Task: estimate the DFT (r2SCAN) result for InMg₂Sc in P4/mmm.
Answer: total magnetic moment 0.00 μB per formula unit

Q: What does r2SCAN+U give for Nb₂O₃Ti in Imma?
A: The total magnetic moment is 0.00 μB per formula unit.

Task: estimate the DFT (r2SCAN) result for Rb6Cr7Te10 in Amm2.
Answer: total magnetic moment 0.00 μB per formula unit

Task: estimate the DFT (r2SCAN) result for RhNi7 in Fm-3m.
Answer: total magnetic moment 6.19 μB per formula unit